zinc-blende AlP
functional: SCAN
unit cell volume: 163.5 Å³
number of formula units Z: 4